Computed values

LDA run on PtPdNi2 (I4/mmm) finished: magnetic moment per formula unit = 2.06 μB
optB88-vdW run on Ca3ZrOsO7 (I4mm) finished: total magnetic moment per formula unit = 0.02 μB
r²SCAN run on BaSm2O4 (Pnma) (remark: 4f moments left out) finished: net moment per formula unit = 0.00 μB
WC run on MoTiCr2N4 (P2/m) (remark: another spin order may be lower) finished: total magnetic moment = 4.10 μB per formula unit
GGA-PBE run on ThURh6 (Fm-3m) finished: total magnetic moment per formula unit = 0.00 μB
GGA-PBE run on Zr6Ni16Ga6Ge (Fm-3m) finished: magnetic moment = 0.00 μB/formula unit
r²SCAN run on Mn2TiO6 (P-31m) (remark: the magnetic order is undecided) finished: total magnetic moment per formula unit = 6.00 μB
r²SCAN run on TiCrIr2B2 (P-62m) finished: magnetic moment = 0.69 μB/formula unit
r2SCAN+rVV10 run on Sn2OI2 (Ibam) finished: net magnetic moment = 0.00 μB/formula unit
r2SCAN+rVV10 run on ThPt2 (I4/mmm) finished: total spin moment = 0.00 μB per formula unit
GGA-PBEsol run on Co2Ni2GePb (P4mm) (remark: another spin order may be lower) finished: magnetic moment = 1.30 μB/formula unit
r²SCAN run on Zr3Sb (Pm-3n) finished: magnetic moment per formula unit = 0.00 μB
r²SCAN run on KAsSe2 (Cc) finished: magnetic moment = 0.00 μB/formula unit
AM05 run on rock-salt cobalt(II) oxide (Fm-3m) (remark: in its own antiferromagnetic order) finished: total spin moment = 0.00 μB per formula unit
r²SCAN run on CoNiBeB (F-43m) finished: M_tot per f.u. = 0.00 Bohr magnetons
r²SCAN run on Ti2NbAg4Au2In (P4/mmm) finished: magnetic moment per formula unit = 0.00 μB
r²SCAN run on MgIrGa (Pnma) finished: magnetic moment per formula unit = 0.00 μB
GGA-PBEsol run on Co2NiGe2 (Pmma) finished: magnetic moment per formula unit = 0.00 μB
HSE run on Ge3SiO8 (Cmmm) finished: net moment per formula unit = 0.00 μB
r2SCAN+rVV10 run on Cr2V3I12 (C2/m) finished: net moment = 15.00 μB/formula unit
r²SCAN run on HfNi4Si2 (P42/mnm) finished: magnetic moment = 0.00 μB/formula unit
r2SCAN+U run on Li4Mn3FeO8 (R-3m) finished: net magnetic moment = 7.00 μB per formula unit
r²SCAN run on Mn2CoNiP2 (P21/m) (remark: another spin order may be lower) finished: total spin moment = 5.70 μB/formula unit
r2SCAN+U run on MnO(SO4) (Pnma) finished: total spin moment = 0.00 μB/formula unit
r2SCAN+rVV10 run on PbPtTe (P213) finished: magnetic moment = 0.00 μB/formula unit
r²SCAN run on Ti3VO8 (Pm) (remark: another spin order may be lower) finished: total magnetic moment = 1.00 μB per formula unit
r²SCAN run on BaPb (Cmcm) finished: M_tot per f.u. = 0.00 Bohr magnetons
LDA run on Pd5Zn2 (I4/mmm) finished: magnetic moment = 0.00 μB per formula unit
r²SCAN run on In2RuNbO8 (P2/c) finished: net moment per formula unit = 0.00 μB
MS0 run on CoAg2SnTe4 (I-42m) (remark: not the ground state) finished: total spin moment = 2.87 μB/formula unit
rev-vdW-DF2 run on MnNiTe2 (R3m) (remark: another spin order may be lower) finished: net moment = 3.36 μB/formula unit
r²SCAN run on UCu2Si2 (P4/nmm) (remark: another spin order may be lower) finished: total magnetic moment per formula unit = 2.45 μB